Simulation summary

Calculations on AgNa$_{2}$SbO$_{4}$ (P2/c) with GGA-PBEsol yield a B$_{0}$ of 63 GPa.